Computed values

At the DFT (r2SCAN) level, GaCr$_3$N$_2$ (space group Cmcm) shows a V$_{zz}$(Ga) of -12.4 ×10²¹ V/m², a gallium electric field gradient (EFG) asymmetry parameter of 0.13, a Ga quadrupolar coupling constant C$_Q$ (absolute value) of 51.3 MHz, a highest ν$_{NQR}$(Ga) of 25.7 MHz, a V$_{zz}$(N) of -0.27 ×10²¹ V/m² and a nitrogen electric field gradient (EFG) asymmetry parameter of 0.81. At the DFT (r2SCAN) level, Sr$_2$Cu$_3$O$_5$ (space group Immm) shows a V$_{zz}$(Sr) of -4.67 ×10²¹ V/m², a strontium electric field gradient (EFG) asymmetry parameter of 0.97, a Sr quadrupolar coupling constant C$_Q$ (absolute value) of 34.5 MHz and a highest ν$_{NQR}$(Sr) of 5.28 MHz. At the r2SCAN+U level, Ag2MnFe2(PO4)3 (space group C2/c) shows a V$_{zz}$(Mn) of 2.86 ×10²¹ V/m², a manganese electric field gradient (EFG) asymmetry parameter of 0.88, a Mn quadrupolar coupling constant C$_Q$ (absolute value) of 22.9 MHz, a highest ν$_{NQR}$(Mn) of 6.16 MHz, a V$_{zz}$(Fe) of 6.52 ×10²¹ V/m² and an iron electric field gradient (EFG) asymmetry parameter of 0.28. According to DFT (r2SCAN), Ta$_4$VMo (space group P4/mmm) has a V$_{zz}$(V) of 1.49 ×10²¹ V/m², a vanadium electric field gradient (EFG) asymmetry parameter of 0.00, a V quadrupolar coupling constant C$_Q$ (absolute value) of 1.88 MHz and a highest ν$_{NQR}$(V) of 0.403 MHz. At the r2SCAN+rVV10 level, TiSiTe (space group P4/nmm) shows a V$_{zz}$(Ti) of 0.15 ×10²¹ V/m², a titanium electric field gradient (EFG) asymmetry parameter of 0.00, a Ti quadrupolar coupling constant C$_Q$ (absolute value) of 0.894 MHz, a highest ν$_{NQR}$(Ti) of 0.192 MHz, a V$_{zz}$(Si) of -4.70 ×10²¹ V/m² and a silicon electric field gradient (EFG) asymmetry parameter of 0.00. At the DFT (r2SCAN) level, NiRh$_4$ZnAl$_2$ (space group P4/mmm) shows a V$_{zz}$(Zn) of -0.05 ×10²¹ V/m², a zinc electric field gradient (EFG) asymmetry parameter of 0.00, a Zn quadrupolar coupling constant C$_Q$ (absolute value) of 0.136 MHz and a highest ν$_{NQR}$(Zn) of 0.041 MHz. According to r2SCAN+rVV10, CaInBi$_4$ (space group Cmcm) has a V$_{zz}$(Ca) of -0.72 ×10²¹ V/m², a calcium electric field gradient (EFG) asymmetry parameter of 0.89, a Ca quadrupolar coupling constant C$_Q$ (absolute value) of 0.714 MHz, a highest ν$_{NQR}$(Ca) of 0.140 MHz, a V$_{zz}$(In) of 10.6 ×10²¹ V/m² and an indium electric field gradient (EFG) asymmetry parameter of 0.50. According to DFT (r2SCAN), Ti5RhGa6 (space group Immm) has a V$_{zz}$(Rh) of 7.75 ×10²¹ V/m² and a rhodium electric field gradient (EFG) asymmetry parameter of 0.35.